| Formula | Symmetry | Theory | Calculated change of the functional's gap to the half-Heusler form [eV] | Change of volume to the half-Heusler form [%] |
|---|---|---|---|---|
| GeNiPd | P4/nmm | the relaxation of a second structure type (r2SCAN) | 0.00 | 10.5 |